With r2SCAN+rVV10, we obtain for triclinic C<sub>15</sub>H<sub>11</sub>NOS<sub>2</sub> in P-1, no. 2 a hole mass 3° off [1−1−1] of 1.2 mₑ, a hole mass 14° off [1−11] of 16 mₑ and a hole mass 21° off [110] of 33 mₑ. Calculations on hexagonal Zr<sub>4</sub>ZnSnC<sub>2</sub> in P-6m2, no. 187 with r2SCAN meta-GGA yield a zinc electric field gradient (V<sub>zz</sub>) of -11.6 ×10²¹ V/m², a η<sub>Q</sub>(Zn) of 0.00, an absolute value of the nuclear quadrupole coupling constant of zinc of 34.2 MHz, a highest-frequency Zn NQR line of 10.2 MHz, a tin electric field gradient (V<sub>zz</sub>) of -32.3 ×10²¹ V/m² and a η<sub>Q</sub>(Sn) of 0.00.